Computed values

formula	symmetry	theory	result
La2In5Sn	Pbam	r²SCAN	mean Bader charge (La) 1.25 e; mean Bader charge (In) -0.36 e; mean Bader charge (Sn) -0.69 e
monoclinic Ba4InSn	C2/c	r²SCAN	mean Bader charge (Ba) 1.05 e; mean Bader charge (In) -1.88 e; mean Bader charge (Sn) -2.30 e
orthorhombic FrZnCmS3	Cmcm	r²SCAN+rVV10	mean Bader charge (Fr) 0.83 e; mean Bader charge (Zn) 0.86 e; mean Bader charge (Cm) 1.85 e; mean Bader charge (S) -1.18 e
hexagonal Zr6NiGa2	P-62m	r²SCAN	mean Bader charge (Zr) 0.89 e; mean Bader charge (Ni) -2.02 e; mean Bader charge (Ga) -1.65 e
tetragonal LaIn2Sn	P4/mmm	r²SCAN	mean Bader charge (La) 1.27 e; mean Bader charge (In) -0.30 e; mean Bader charge (Sn) -0.67 e
triclinic BiSe2Br4	P-1	r²SCAN+rVV10	mean Bader charge (Bi) 1.51 e; mean Bader charge (Se) 0.28 e; mean Bader charge (Br) -0.52 e
CePdBi	F-43m	r²SCAN+rVV10	mean Bader charge (Ce) 1.50 e; mean Bader charge (Pd) -0.88 e; mean Bader charge (Bi) -0.63 e
tetragonal ordered Mg1.5Zn0.5In	P4/mmm	r²SCAN	mean Bader charge (Mg) 1.45 e; mean Bader charge (Zn) -1.80 e; mean Bader charge (In) -1.28 e
rhombohedral LaY2Pd9	R-3m	r²SCAN	mean Bader charge (La) 1.64 e; mean Bader charge (Y) 1.74 e; mean Bader charge (Pd) -0.57 e
tetragonal ScCu2Ge2	P4/nmm	r²SCAN	mean Bader charge (Sc) 1.61 e; mean Bader charge (Cu) -0.30 e; mean Bader charge (Ge) -0.51 e
KLaSi(CN2)4	P21212	r²SCAN	mean Bader charge (K) 0.89 e; mean Bader charge (La) 2.25 e; mean Bader charge (Si) 3.22 e; mean Bader charge (C) 1.79 e; mean Bader charge (N) -1.69 e
triclinic C16H22La2O14P4	P-1	r²SCAN+rVV10	mean Bader charge (La) 2.32 e; mean Bader charge (H) 0.22 e; mean Bader charge (C) -0.19 e; mean Bader charge (P) 3.65 e; mean Bader charge (O) -1.49 e
monoclinic MgZr6Zn2	C2/m	r²SCAN	mean Bader charge (Mg) 1.47 e; mean Bader charge (Zr) 0.25 e; mean Bader charge (Zn) -1.50 e
monoclinic CoInGa2O6	C2/c	r²SCAN+U	mean Bader charge (Co) 1.79 e; mean Bader charge (In) 1.98 e; mean Bader charge (Ga) 1.94 e; mean Bader charge (O) -1.27 e
orthorhombic ScAu	Cmcm	r²SCAN	mean Bader charge (Sc) 1.65 e; mean Bader charge (Au) -1.65 e
tetragonal HfRhPt2	P4/mmm	r²SCAN	mean Bader charge (Hf) 1.93 e; mean Bader charge (Rh) -0.38 e; mean Bader charge (Pt) -0.77 e
monoclinic CaLaAuTe3	C2/m	r²SCAN+rVV10	mean Bader charge (Ca) 1.49 e; mean Bader charge (La) 1.72 e; mean Bader charge (Au) -0.38 e; mean Bader charge (Te) -0.94 e
C9H8O2S	P21	r²SCAN+rVV10	mean Bader charge (O) -1.38 e; mean Bader charge (S) 2.62 e
K2YBiTe4	P2/m	r²SCAN+rVV10	mean Bader charge (K) 0.79 e; mean Bader charge (Y) 1.89 e; mean Bader charge (Bi) 0.91 e; mean Bader charge (Te) -1.10 e
tetragonal Sr2Cu3AgP4	P-4m2	r²SCAN	mean Bader charge (Sr) 1.42 e; mean Bader charge (Cu) 0.17 e; mean Bader charge (Ag) 0.00 e; mean Bader charge (P) -0.84 e
triclinic Mn2V3Sb(PO4)6	P1	r²SCAN+U	mean Bader charge (Mn) 1.63 e; mean Bader charge (V) 2.08 e; mean Bader charge (Sb) 3.25 e; mean Bader charge (P) 3.90 e; mean Bader charge (O) -1.51 e
tetragonal Ba2Au3Ga4Sn	P-4m2	r²SCAN	mean Bader charge (Ba) 1.28 e; mean Bader charge (Au) -1.07 e; mean Bader charge (Ga) 0.19 e; mean Bader charge (Sn) -0.11 e
MnCu12Zn3	P4/mmm	r²SCAN	mean Bader charge (Mn) 0.69 e; mean Bader charge (Cu) -0.11 e; mean Bader charge (Zn) 0.23 e
Sc3FeRh4	P4/mmm	r²SCAN	mean Bader charge (Sc) 1.57 e; mean Bader charge (Fe) 0.63 e; mean Bader charge (Rh) -1.34 e